Computed values

xenotime YPO4 (I41/amd), C on O's site by DD-RSH-CAM (remark: further charges may be stable) => (2−/−) charge transition level above the VBM 6.83 eV, (2−/−) charge transition level below the CBM 3.21 eV
Zr5Al3C (P6_3/mcm, hexagonal) by r²SCAN => mean αL (200 K) 6.0 10⁻⁶/K, mean αL (300 K) 6.8 10⁻⁶/K, mean αL (400 K) 7.2 10⁻⁶/K, mean αL (500 K) 7.4 10⁻⁶/K, mean αL (700 K) 7.6 10⁻⁶/K, mean αL (1000 K) 7.8 10⁻⁶/K
Hg2GeSiAs4 (I-4, tetragonal), Al replacing Ge by r2SCAN+rVV10 with HSE06 band edges => (−/0) charge transition level above the VBM 0.04 eV, (−/0) charge transition level below the CBM 0.05 eV
Hf3Cu (P4/mmm) by LDA => enthalpy of formation -0.10 eV/atom
Ba2HgS5 (Pnma) by r2SCAN+rVV10 => hole effective mass along b 2.6 mₑ, a-axis hole mass mh,a 4.5 mₑ, c-axis hole effective mass 5.1 mₑ
MgScIrNi (F-43m, cubic) by HISS => volume 15.1 Å³ per atom
VWMoCr (F-43m, cubic) by r²SCAN => net spin moment 0.11 μB per atom
Rb2Cd3In (Pmma) by r²SCAN => bulk modulus 18 GPa
Ba8Se3S4 (C2/m, monoclinic) by r2SCAN+rVV10 => shear modulus G 21.9 GPa, elastic modulus 55.1 GPa, Poisson's ratio σ 0.26, ρ 4.49 g cm⁻³, bulk modulus (K) 37.9 GPa, universal anisotropic index 1.1
BaAlSn (P-6m2) by r²SCAN => λ_dip (reflectance) 480 nm, reflectance R(λ_dip) 34 %
Be2V2O7 (C2/c, monoclinic) by r²SCAN => calculated minimum direct band gap 3.26 eV
Ca2Ir2InSn3 (Cm, monoclinic) by r²SCAN => average Bader charge of Ca 1.39 e, average Bader charge of Ir -1.60 e, average Bader charge of In 0.15 e, average Bader charge of Sn 0.09 e
Au2PdAl (Fmmm) by r²SCAN => D(EF) with spin-orbit interaction 0.31 per eV per atom
PtAu2Cu4 (I4/mmm) by LDA => near-Fermi-level density of states (DOS, window half-width ≈ 0.4 eV) 0.321 states/eV per atom
Pd3B on diamond (110) by r2SCAN with HSE06 band edges (remark: this method failed its lab check) => n-type SBH 4.18 eV, p-type SBH 1.12 eV
BiAuOS (P2_1, monoclinic) by r²SCAN => electron density-of-states effective mass 1.2 mₑ, Nc at 300 K 3.1e+19 cm^-3, energy distance from the lowest conduction band to the next 0.11 eV, effective hole mass 0.90 mₑ, mh* (DOS) 1.0 mₑ, effective density of states at the valence band edge at 300 K 2.6e+19 cm^-3
hafnium zirconate (Pc, monoclinic), Sr replacing Hf complexed with Ga replacing Hf, atomically ordered alloy by HSE06 => binding energy of the complex (EF at midgap, isolated defects minus complex) 0.06 eV
Pt2SnS6 (C2/m, monoclinic), Sn-on-S antisite, Wyckoff site 4i, x = 0.32, y = 0, z = 0.42 by r2SCAN+rVV10 with HSE06 band edges (remark: further charges may be stable) => (0/+) charge transition level above the VBM 0.66 eV, (0/+) charge transition level below the CBM 1.27 eV, (−/0) charge transition level above the VBM 1.15 eV, (−/0) charge transition level below the CBM 0.78 eV
Mn2TiO5 (Cc) by r2SCAN+U => volume 10.5 Å³ per atom
TbOsB2 (Pnma, orthorhombic) by r²SCAN => reflectivity at 450 nm 44 %, reflectivity at 550 nm 48 %, reflectivity at 633 nm 48 %, reflectivity at 650 nm 48 %
Sr3Mg2Au3Sn (Amm2, orthorhombic), (010) slab, 13.5 Å thin film by HSE03 => vacuum work function 2.80 eV
Sr2NiIr2 (Immm, orthorhombic) by r²SCAN => real part of the dielectric function at 633 nm -0.77, imaginary permittivity ε″ at 633 nm 12
MgTi2CrIr2Al2 (P-4m2, tetragonal) by r²SCAN => total spin magnetic moment with spin-orbit coupling 1.00 μB per formula unit
Nb3Rh2Ir3 (Pmmm, orthorhombic) by r²SCAN => lightness in the CIE L*a*b* color space 83, a* coordinate in CIELAB color space -1, CIELAB b* 0.00, CIELAB chroma C* 1
TeOF2 (P2_1, monoclinic) by r2SCAN+rVV10 => mean αL (100 K) 18.8 10⁻⁶/K, mean αL (200 K) 22.0 10⁻⁶/K, mean αL (300 K) 23.0 10⁻⁶/K
BaPtIn4 (Pmma, orthorhombic) by r²SCAN => DOS(EF) 0.28 per eV per atom
Bi2TeO6 (010) contacted by CuMnAs (001) by r2SCAN+rVV10 with HSE06 band edges (remark: this method failed a lab check: a barrier's change between two metals on one substrate) => n-type SBH 0.46 eV, p-type SBH 2.51 eV
BaAu4Sn4 (C2/m, monoclinic) by r²SCAN => principal EFG component Vzz at the Ba site 6.41 ×10²¹ V/m², EFG asymmetry parameter η at the Ba site 0.58, size of the Ba NMR quadrupolar coupling CQ 36.6 MHz, max. NQR freq. (Ba) 19.3 MHz
La2NiTiO6 (P21/c) by r²SCAN => enthalpy of formation -3.21 eV/atom
Sr2Ni3PtGe4 (P-4m2, tetragonal) by r²SCAN => product of resistivity and electron mean free path along the least favourable axis 35.1 ×10⁻¹⁶ Ω m²
Sc3IrO6 (R-3, rhombohedral) by r²SCAN => band gap pressure coefficient 10.0 meV/GPa, calculated band gap volume deformation potential -1.97 eV, calculated direct band gap deformation potential ∂Eg,dir/∂ln V -1.97 eV, bulk modulus (K) 197 GPa
KNpGeBr6 (P-31c, trigonal) by r2SCAN+U => barycentre of the filled part of the Ge 4s band referenced to the valence band edge Ev -6.43 eV, per-atom electron population of the occupied Ge(4p) states 1.6, per-atom electron population of the occupied Br(4p) states 5.4, barycentre of the filled part of the Br 4p band referenced to the valence band edge Ev -2.46 eV